trigonal Sc$_{2}$Se$_{3}$ [P$\bar{3}$1c] by DFT-r2SCAN => strongest infrared line wavenumber 203 cm-1, infrared intensity I$_{IR}$ of the strongest IR-active phonon 886 km/mol, ΣI_IR 3159 km/mol, largest ω$_{LO}$ among the polar modes 314 cm-1
monoclinic AlBiS$_{3}$ [P2$_{1}$/c] by r²SCAN+rVV10 and r²SCAN => strongest infrared line wavenumber 411 cm-1, infrared intensity I$_{IR}$ of the strongest IR-active phonon 614 km/mol, ΣI_IR 2996 km/mol, largest ω$_{LO}$ among the polar modes 461 cm-1
wurtzite CoO [P63mc] by r²SCAN+U and HSE06 => strongest infrared line wavenumber 436 cm-1, infrared intensity I$_{IR}$ of the strongest IR-active phonon 680 km/mol, ΣI_IR 1015 km/mol, largest ω$_{LO}$ among the polar modes 598 cm-1 [measured: CoO (rock-salt, Fm-3m): zone-centre LO phonon = 552 cm⁻¹ (298 K, IR reflectance)]
orthorhombic InNiAg$_{2}$F$_{7}$ [Imma] by r²SCAN+U and HSE06 => strongest infrared line wavenumber 483 cm-1, infrared intensity I$_{IR}$ of the strongest IR-active phonon 355 km/mol, ΣI_IR 2137 km/mol, largest ω$_{LO}$ among the polar modes 546 cm-1
PdSeO3 [C2/m] by r²SCAN+rVV10 and r²SCAN => strongest infrared line wavenumber 732 cm-1, infrared intensity I$_{IR}$ of the strongest IR-active phonon 647 km/mol, ΣI_IR 2038 km/mol, largest ω$_{LO}$ among the polar modes 830 cm-1
La2NTeF [I-4m2] by DFT-r2SCAN => strongest infrared line wavenumber 284 cm-1, infrared intensity I$_{IR}$ of the strongest IR-active phonon 2624 km/mol, ΣI_IR 4969 km/mol, largest ω$_{LO}$ among the polar modes 524 cm-1
monoclinic BaGeTe2 [C2/c, no. 15] by r²SCAN+rVV10 and r²SCAN => strongest infrared line wavenumber 75 cm-1, infrared intensity I$_{IR}$ of the strongest IR-active phonon 316 km/mol, ΣI_IR 792 km/mol, largest ω$_{LO}$ among the polar modes 177 cm-1
rhombohedral TiCr$_{2}$NiO$_{6}$ [R3] by r²SCAN+U and HSE06 => strongest infrared line wavenumber 461 cm-1, infrared intensity I$_{IR}$ of the strongest IR-active phonon 2152 km/mol, ΣI_IR 9933 km/mol, largest ω$_{LO}$ among the polar modes 755 cm-1
triclinic SrMgCrP$_{2}$O$_{8}$ [P$\bar{1}$] by r²SCAN+U and HSE06 => strongest infrared line wavenumber 1000 cm-1, infrared intensity I$_{IR}$ of the strongest IR-active phonon 921 km/mol, ΣI_IR 8228 km/mol, largest ω$_{LO}$ among the polar modes 1175 cm-1
trigonal TiNa$_{2}$F$_{6}$ [P321] by DFT-r2SCAN => strongest infrared line wavenumber 554 cm-1, infrared intensity I$_{IR}$ of the strongest IR-active phonon 1320 km/mol, ΣI_IR 2727 km/mol, largest ω$_{LO}$ among the polar modes 679 cm-1
monoclinic Mg$_{2}$Si$_{2}$As$_{3}$P [C2] by DFT-r2SCAN => strongest infrared line wavenumber 452 cm-1, infrared intensity I$_{IR}$ of the strongest IR-active phonon 582 km/mol, ΣI_IR 2914 km/mol, largest ω$_{LO}$ among the polar modes 475 cm-1
K2ZnP4O12 [Cc] by DFT-r2SCAN => strongest infrared line wavenumber 994 cm-1, infrared intensity I$_{IR}$ of the strongest IR-active phonon 1603 km/mol, ΣI_IR 11806 km/mol, largest ω$_{LO}$ among the polar modes 1324 cm-1